DFT results

compound & space group & method & result \\
\hline
Pb2SrBr5Cl & #8 & PBEsol & volume of the unit cell (18 atoms) 603.4 Å³; volume per atom 33.52 Å³ \\
Al2Cu2Ru & #8 & r2SCAN+rVV10+SOC & cell volume (Z = 2) 128.7 Å³; volume per atom 12.87 Å³ \\
YInTe2 & #66 & MACE-MPA-0 (machine-learned potential) & unit-cell volume (16 atoms) 506.2 Å³; volume per atom 31.64 Å³ \\
WTiCdO6 & #149 & HSE06 & volume of the unit cell (Z = 1) 109.3 Å³; volume per atom 12.15 Å³ \\
GaNi2Ta3 & #2 & r2SCAN & unit-cell volume 701.3 Å³; number of atoms in the cell 48 \\
AlZn2Cd3 & #65 & r2SCAN+D3(BJ)-ATM+SOC & cell volume 226.6 Å³; number of formula units Z 2 \\
Ta3In & P4/mmm & r2SCAN & conventional cell volume (Z = 1) 74.80 Å³ \\
ordered BeS0.8Te0.2 & #119 & PBEsol & conventional cell volume 312.5 Å³; number of atoms in the cell 20 \\